DFT results

With r²SCAN+rVV10, we obtain for K5LiO2S (P4/mmm) an atomic volume of 25.8 A^3/atom.